Calculated properties

rhombohedral HgMgSeTe [R3m, rhombohedral] was studied in rSCAN, where its unit-cell volume (hexagonal axes, 12 atoms) equals 373.0 Å³.
cubic CsAlO2 [Fd-3m, cubic] was studied in DFT-HSE06, where its unit-cell volume (32 atoms) equals 536.6 Å³.
Within MACE-MPA-0 (machine-learned potential), orthorhombic Li2HSeCl [Imma, orthorhombic] is found to have a volume of the conventional unit cell (Z = 4) of 426.3 Å³.
Within SevenNet-0 (machine-learned potential), orthorhombic InGa2AlAs4 [Pmm2, orthorhombic] is found to have a conventional cell volume of 200.8 Å³ and a number of formula units Z of 1.